Calculated properties

Compound	Symmetry	Theory	Result
ordered Zn₀.₇₅Cd₀.₂₅S₀.₇₅Se₀.₂₅	Amm2	DFT-PBE	cell volume 358.4 Å³; number of atoms in the cell 16; volume per atom 22.40 Å³
Au2 Ge2 Sr1	P4/nmm	DFT-r2SCAN	cell volume 215.1 Å³; number of atoms in the cell 10
ordered GaP₀.₂₅As₀.₅Sb₀.₂₅	P4̄2m	DFT-r2SCAN	cell volume 188.2 Å³; number of atoms in the cell 8; volume per atom 23.53 Å³
TaVS5	I4mm	DFT-PBE	cell volume (14 atoms) 446.3 Å³
Hf2 In1 Pd1	P4/mmm	DFT (LDA)	cell volume (Z = 1) 73.75 Å³
alpha-quartz SiO₂	-	RPBE	cell volume 125.9 Å³; number of formula units Z 3; volume per atom 13.99 Å³
Co2 Cu2 Ni3	I4mm	EAM (force field)	cell volume 157.4 Å³; number of atoms in the cell 14
Mo1 Pt14 V1	Imm2	DFT-PBEsol	cell volume 477.5 Å³; number of atoms in the cell 32; volume per atom 14.92 Å³
Hf2TiSiO8	I-4m2	MACE-MPA-0 (machine-learned potential)	cell volume (24 atoms) 281.7 Å³
Ge3 La1 Ru1	I4mm	DFT-PBEsol	cell volume 194.7 Å³; number of atoms in the cell 10
ordered Cd₀.₅Zn₀.₅Se₀.₅Te₀.₅	I2₁2₁2₁	DFT-r2SCAN	cell volume 457.0 Å³; number of atoms in the cell 16
KTlCl2	Fd-3m	r2SCAN+rVV10	cell volume 2003 Å³; number of formula units Z 16; volume per atom 31.29 Å³
Ca15Ge7Si2O32	P1	DFT-r2SCAN	cell volume 801.4 Å³; number of formula units Z 1
NbGe2	Fddd	PET-OMAD-S (machine-learned potential)	cell volume (Z = 8) 381.3 Å³; volume per atom 15.89 Å³
Ga13 Sb12 Se13	P3	r2SCAN+D4	cell volume (Z = 2) 2269 Å³; volume per atom 29.85 Å³
In4(P2S6)3	P21/c	r2SCAN0	cell volume (56 atoms) 1312 Å³; volume per atom 23.43 Å³